crystal  symmetry  functional  result  experiment
C7H6AgNO2  Pna2_1, no. 33  r²SCAN+rVV10  convex hull distance ΔE_hull 203 meV per atom; cohesive energy E_c 5.05 eV atom⁻¹; density ρ 2.42 g/cm³  -
CuSnSbO6  P42nm  r2SCAN  convex hull distance ΔE_hull 28 meV per atom; cohesive energy E_c 4.33 eV atom⁻¹; density ρ 6.61 g/cm³; ΔE_f with SOC -1.354 eV atom⁻¹  -
Sr2Pb2EuCu3O8  P4/mmm, no. 123  r2SCAN  convex hull distance ΔE_hull 7 meV per atom; cohesive energy E_c 4.68 eV atom⁻¹; density ρ 7.63 g/cm³; ΔE_f with SOC -1.793 eV atom⁻¹  -
BaYSi4N7  P6_3mc, no. 186  r2SCAN  convex hull distance ΔE_hull 0.0 meV per atom; cohesive energy E_c 5.96 eV atom⁻¹; density ρ 4.62 g/cm³  density 4.634 g/cm³ (powder, from X-ray cell)